Computed values

Task: estimate the r²SCAN+rVV10 result for TaAg3F8 (space group No. 21).
Answer: principal EFG component Vzz at the Ta site 13.6 ×10²¹ V/m², Ta-site field-gradient asymmetry parameter 0.73, modulus of the tantalum nuclear quadrupole coupling e²Qq/h 1041 MHz and max. NQR freq. (Ta) 211 MHz

Q: What does r²SCAN+rVV10 give for IrSnS3 (space group No. 11)?
A: The principal EFG component Vzz at the Sn site is -4.91 ×10²¹ V/m² and the Sn-site field-gradient asymmetry parameter is 0.36.

Q: What does r2SCAN give for PtPd3Sr2As4 (space group No. 115)?
A: The principal EFG component Vzz at the Sr site is 0.54 ×10²¹ V/m², the Sr-site field-gradient asymmetry parameter is 0.68, the modulus of the strontium nuclear quadrupole coupling e²Qq/h is 3.99 MHz and the max. NQR freq. (Sr) is 0.640 MHz.

Task: estimate the r²SCAN+rVV10 result for Nb4PTe4 (space group No. 55).
Answer: principal EFG component Vzz at the P site 7.19 ×10²¹ V/m² and P-site field-gradient asymmetry parameter 0.04